First-principles data

| compound | space group | theory | reflectance at 450 nm [%] | reflectance at 550 nm [%] | reflectance at 633 nm [%] | reflectance at 650 nm [%] |
|---|---|---|---|---|---|---|
| DyCoC$_2$ | Amm2 | r2SCAN | 40 | 34 | 36 | 38 |
| Li$_2$Mg$_2$NiPtIn$_2$ | P$\bar{4}$m2 | r2SCAN | 33 | 57 | 61 | 62 |
| SrAu$_2$Ge$_2$ | P4/nmm | r2SCAN | 46 | 48 | 57 | 59 |
| MgHf2TiN4 | Imma | r2SCAN | 17 | 16 | 45 | 49 |
| La$_2$NiCuBi$_4$ | P$\bar{4}$m2 | r2SCAN+rVV10 | 45 | 51 | 48 | 48 |
| Sr$_2$HgBi$_2$ | Cmc2$_1$ | r2SCAN+rVV10 | 46 | 48 | 46 | 45 |
| IrTe$_2$S$_6$ | C2/m | r2SCAN+rVV10 | 39 | 37 | 33 | 33 |
| CuSe | Cmcm | r2SCAN+rVV10 | 32 | 39 | 34 | 33 |
| Zr2PdAs2 | P63/mmc | r2SCAN | 45 | 51 | 52 | 52 |
| YGaAl | Pnma | r2SCAN | 52 | 52 | 52 | 52 |
| CuPd$_4$Se$_8$ | F$\bar{4}$3m | r2SCAN | 53 | 56 | 54 | 54 |
| BiIn$_2$SnSe$_4$ | P2/m | r2SCAN+rVV10 | 57 | 55 | 57 | 58 |
| TiV$_2$Ir$_9$ | P4/mmm | r2SCAN | 69 | 66 | 66 | 66 |
| ordered Mg$_{0.5}$Zn$_{0.5}$HfRh$_2$ | R$\bar{3}$m | r2SCAN | 45 | 35 | 59 | 61 |
| LaPt$_3$Ga$_4$ | P4/mmm | r2SCAN | 40 | 51 | 69 | 71 |
| Ni5InSi | P4/mmm | r2SCAN | 49 | 59 | 63 | 64 |
| Sr2Ni4InAs3 | P-4m2 | r2SCAN | 30 | 45 | 54 | 55 |
| Ni$_{12}$AlB$_5$ | Immm | r2SCAN | 56 | 58 | 60 | 61 |
| Y$_4$AgIn$_3$ | P4/mmm | r2SCAN | 56 | 57 | 56 | 56 |
| Mg$_2$CuZn | Cmcm | r2SCAN | 77 | 81 | 83 | 83 |
| BaLaN4 | C2 | r2SCAN | 24 | 49 | 62 | 63 |
| YSc$_5$Pd$_6$ | Cmmm | r2SCAN | 26 | 41 | 60 | 63 |
| Nd$_4$MgRu | F$\bar{4}$3m | r2SCAN | 60 | 58 | 57 | 57 |
| PrNiGa$_2$ | Cmmm | r2SCAN | 38 | 45 | 48 | 50 |